Calculations on barium cyanamide in C2/m with r²SCAN+rVV10 yield a magnetic moment of 0.00 μB/formula unit.
With r2SCAN, we obtain for Zr<sub>7</sub>WNi<sub>8</sub>As<sub>8</sub> in Pm a magnetic moment of 0.00 μB/formula unit.
With r2SCAN, we obtain for ScCo<sub>4</sub>In in F-43m a magnetic moment of 6.45 μB/formula unit.
Calculations on Ag3VO4 in R-3 with r2SCAN yield a magnetic moment of 0.00 μB/formula unit.
With r2SCAN, we obtain for silver hexafluoroarsenate in R-3 a magnetic moment of 0.00 μB/formula unit.
Calculations on Zn<sub>2</sub>FeScO<sub>5</sub> in Pnma with r²SCAN+U yield a magnetic moment of 0.00 μB/formula unit.
Calculations on Th<sub>3</sub>Pt<sub>2</sub>AuAl<sub>3</sub> in P-62m with r2SCAN yield a magnetic moment of 0.00 μB/formula unit.
Calculations on Co<sub>3</sub>Ga in Pm-3m with PBEsol yield a magnetic moment of 3.93 μB/formula unit.
With r²SCAN+rVV10, we obtain for CaCd<sub>3</sub>S<sub>4</sub> in P-43m a magnetic moment of 0.00 μB/formula unit.
Calculations on Pr3Pd7As4 in C2/m with r2SCAN (remark: 4f moments left out) yield a magnetic moment of 0.00 μB/formula unit.
With r2SCAN, we obtain for Ba<sub>2</sub>MnSe<sub>4</sub> in Fmmm (remark: not the ground state) a magnetic moment of 0.00 μB/formula unit.
Calculations on Mn<sub>2</sub>CoO<sub>3</sub> in P-3m1 with r2SCAN yield a magnetic moment of 0.00 μB/formula unit.
Calculations on Hf2Pb2B in R-3m with r2SCAN yield a magnetic moment of 0.00 μB/formula unit.
Calculations on ScHfAsP in R3m with r²SCAN+rVV10 yield a magnetic moment of 0.00 μB/formula unit.
With r2SCAN, we obtain for rocksalt lithium chloride a magnetic moment of 0.00 μB/formula unit.
Calculations on CuPtO<sub>2</sub> in Pmna with r2SCAN yield a magnetic moment of 0.00 μB/formula unit.
Calculations on Zr<sub>3</sub>Ga in I-4 with r2SCAN (remark: the magnetic order is undecided) yield a magnetic moment of 0.57 μB/formula unit.
With r²SCAN+rVV10, we obtain for BaSr2PbTe4 in Pmm2 a magnetic moment of 0.00 μB/formula unit.
Calculations on Na2Li2V5O12 in P-3 with r2SCAN (remark: another spin order may be lower) yield a magnetic moment of 5.00 μB/formula unit.
With r²SCAN+rVV10, we obtain for tin selenohypodiphosphate in P2<sub>1</sub>/c a magnetic moment of 0.00 μB/formula unit.
Calculations on Fe<sub>4</sub>RhGa<sub>2</sub> in R-3m with r2SCAN yield a magnetic moment of 0.00 μB/formula unit.
With r2SCAN, we obtain for ScTi<sub>2</sub>O<sub>4</sub>N in Cmcm a magnetic moment of 0.00 μB/formula unit.
With r²SCAN-L, we obtain for Ca<sub>3</sub>Ni<sub>2</sub>O<sub>5</sub> in Immm a magnetic moment of 0.27 μB/formula unit.
With PBEsol, we obtain for Zr<sub>2</sub>FeIr<sub>2</sub>CoAl<sub>2</sub> in P-4m2 (remark: other calculations of this phase find no net moment) a magnetic moment of 0.77 μB/formula unit.